Simulation summary

Q: What does r2SCAN give for K2TeSe2 in Imm2?
A: The magnetization M is 0.0 Bohr magnetons per atom.